First-principles data

Mg₃RuAg₂In₃ [P6̄2m] / r²SCAN / states at the Fermi level 0.42 per eV per atom